DFT results

r2SCAN+rVV10 run on Ni3KSi6 (space group P-3m1, no. 164) finished: magnetic moment = 0.00 μB/formula unit
r2SCAN+U+rVV10 run on Cr2O5 (space group Cmcm, no. 63) finished: magnetic moment = 0.00 μB/formula unit
PBE run on Co3Rh (space group Cmc21, no. 36) (remark: another spin order may be lower) finished: magnetic moment = 5.78 μB/formula unit
r2SCAN run on CrFe3O6 (space group R3, no. 146) finished: magnetic moment = 2.0 μB/formula unit